DFT results

When ZnBeS2 (I-42d) is calculated with r²SCAN (remark: signs depend on the cell's orientation), the ionic Pockels tensor component r63^ion is -0.08 pm/V and the ionic Pockels tensor component r41^ion is 0.11 pm/V.
We ran r²SCAN+rVV10 on Sc4Bi3Se (P4/mmm) and found that its E_form is -1.06 eV per atom.
When Cs2IrF7 (C2/c) is calculated with r²SCAN, the average QTAIM charge of Cs is 0.94 e, the average QTAIM charge of Ir is 2.43 e and the average QTAIM charge of F is -0.62 e.
We ran HSE on a N_O-Li_i pair in beta-gallia and found that its binding energy for Fermi level at the host's own trapped hole's level (positive means attraction) is -2.63 eV, its binding energy for EF = Ev + Eg/2 (positive means attraction) is 0.18 eV, its binding energy for n-type limit, EF = Ec (positive means attraction) is 0.56 eV and its binding energy for neutral defects (positive means attraction) is 2.27 eV.
When MnGa2TeSe3 (P1) is calculated with r²SCAN+rVV10, the phonon cutoff frequency is 263 1/cm, the highest zone-centre LO frequency is 263 1/cm, the mean vibrational frequency is 151 1/cm, the Debye temperature from the mean lattice vibrational frequency is 289 K, the largest phonon band gap is 9 1/cm and the zero-point vibrational energy (ZPVE) is 28.0 meV/atom.
We ran HSE06 with spin–orbit coupling on holes in AgZnInSe3 (Cm) and found that its Seebeck coefficient at 600 K and a carrier concentration of 1e+18 cm⁻³ is 622 μV/K, its Seebeck coefficient at 600 K and a carrier concentration of 1e+19 cm⁻³ is 424 μV/K, its Seebeck coefficient at 600 K and a carrier concentration of 1e+20 cm⁻³ is 227 μV/K and its Seebeck coefficient at 600 K and a carrier concentration of 1e+21 cm⁻³ is 59 μV/K.
We ran r²SCAN+rVV10 on C5H11F3N2 (P-1) and found that its elastic modulus c11 is 17.5 GPa, its elastic modulus c12 is 9.8 GPa, its elastic modulus c13 is 15.2 GPa, its elastic modulus c22 is 24.5 GPa, its elastic modulus c23 is 12.2 GPa and its elastic modulus c33 is 23.6 GPa.
We ran r²SCAN on Ir5Ni (P4/mmm) (+2% (110) biaxial strain, out-of-plane dimension fixed) and found that its lowest zone-center optical phonon frequency (negative if imaginary) is 68.84 1/cm.
When Ag6Te2Se (C2/m) is calculated with HSE06 with spin–orbit coupling, the undoped Seebeck coefficient at 300 K is -41 μV/K, the undoped Seebeck coefficient at 600 K is -66 μV/K and the undoped Seebeck coefficient at 900 K is -48 μV/K.
When Co15O28 (P-1) is calculated with r²SCAN+U shifted to the HSE06 gap, the refractive index in the long-wavelength limit is 2.79, the ion-clamped dielectric constant is 7.77, the n(589 nm) is 3.41, the birefringence Δn at long wavelengths is 0.704, the birefringence Δn at 589 nm is 1.289 and the threshold energy for direct absorption of 1 per micrometer is 2.08 eV.
When BaAgAu2Ga (I-4m2) is calculated with r²SCAN, the CIELAB lightness is 83, the color coordinate a* is -1, the color parameter b* is 7 and the C*ab is 7.
When C4H9N4Sb (P-1) is calculated with r²SCAN with spin–orbit coupling, the spin splitting ΔEVB is 0.00 meV, the spin-splitting coefficient αVB is 0.00 eV Å, the spin-orbit-induced spin splitting in the conduction band is 0.00 meV and the conduction band spin splitting parameter αc is 0.00 eV Å.